Calculated properties

LDA run on zinc blende SiGe finished: volume of the unit cell = 166.1 Å³, number of formula units Z = 4, volume per atom = 20.77 Å³
r²SCAN run on Au4Cd2In (space group I4/mmm) finished: unit cell volume = 268.7 Å³, number of formula units Z = 2